Simulation summary

Task: estimate the PBEsol+DMFT at 600 K result for Mn5O8 in R-3m, No. 166 (double counting: following, kelvin: 600).
Answer: magnetic-ion contribution to the states at the poorer edge of the DMFT gap (0 if there is no gap or a wide band sets it) 53 %

Task: estimate the PBEsol+DMFT at 600 K result for MgMnVTe3 in P-6c2, No. 188 (double counting: following, kelvin: 600).
Answer: magnetic-ion contribution to the states at the poorer edge of the DMFT gap (0 if there is no gap or a wide band sets it) 37 %

Q: What does PBEsol+DMFT at 600 K with a fixed double counting give for Co7NiCu2 in R-3m, No. 166 (double counting: fixed, kelvin: 600)?
A: The magnetic-ion contribution to the states at the poorer edge of the DMFT gap (0 if there is no gap or a wide band sets it) is 0.0 %.

Q: What does PBEsol+DMFT at 600 K give for MnVCl5 in C2/m, No. 12 (double counting: following, kelvin: 600)?
A: The magnetic-ion contribution to the states at the poorer edge of the DMFT gap (0 if there is no gap or a wide band sets it) is 80 %.

Q: What does PBEsol+DMFT at 600 K with a fixed double counting give for Co3Ni2Pt in C2/m, No. 12 (double counting: fixed, kelvin: 600)?
A: The magnetic-ion contribution to the states at the poorer edge of the DMFT gap (0 if there is no gap or a wide band sets it) is 0.0 %.

Task: estimate the PBEsol+DMFT at 600 K result for Sr2CrSbO6 in C2/m.
Answer: magnetic-ion contribution to the states at the poorer edge of the DMFT gap (0 if there is no gap or a wide band sets it) 62 % and site-averaged persistent magnetic moment μ_Cr in DMFT 2.9 Bohr magnetons

Task: estimate the PBEsol+DMFT at 600 K with a fixed double counting result for Ni3B in Pnma, No. 62 (double counting: fixed, kelvin: 600).
Answer: magnetic-ion contribution to the states at the poorer edge of the DMFT gap (0 if there is no gap or a wide band sets it) 0.0 %

Task: estimate the PBEsol+DMFT at 600 K with J = 0.8 eV and a fixed double counting result for AlB2-type CrB2 (j: 0.8, double counting: fixed, kelvin: 600).
Answer: magnetic-ion contribution to the states at the poorer edge of the DMFT gap (0 if there is no gap or a wide band sets it) 0.0 %